Calculated properties

tetragonal Al2 B1 Ga1 N4 (I-42m), under 3 GPa pressure / hybrid DFT (HSE06) / computed band gap E_g: 4.4 eV